Simulation summary

## Ta2RuRh (I4/mmm)
r2SCAN results
mean interband ε″ (800–2500 nm): 14

## CoIn2 (P4/mmm, no. 123)
r2SCAN results
mean interband ε″ (800–2500 nm): 16

## Sr2Al2Si (C2/m, no. 12)
r2SCAN results
mean interband ε″ (800–2500 nm): 18

## ScHfRuGa (P4mm, no. 99)
r2SCAN results
mean interband ε″ (800–2500 nm): 25

## La6Sn2AsSe3 (C2/m, no. 12)
r2SCAN+rVV10 results
mean interband ε″ (800–2500 nm): 10

## Zr2PdAl3 (P63/mmc)
r2SCAN results
mean interband ε″ (800–2500 nm): 37

## Ti2Ni2Cu3 (C2/m)
r2SCAN results
mean interband ε″ (800–2500 nm): 26

## SrRh2B2N (I4/mmm, no. 139)
r2SCAN results
mean interband ε″ (800–2500 nm): 12

## YCu8Ag3 (R3m, no. 160)
r2SCAN results
mean interband ε″ (800–2500 nm): 56

## Cu3Co3Te8 (R-3m, no. 166)
r2SCAN results
mean interband ε″ (800–2500 nm): 24

## Nb2PdSi2 (C2/m)
r2SCAN results
mean interband ε″ (800–2500 nm): 39

## TmRu2Ge2 (I4/mmm, no. 139)
r2SCAN results
mean interband ε″ (800–2500 nm): 22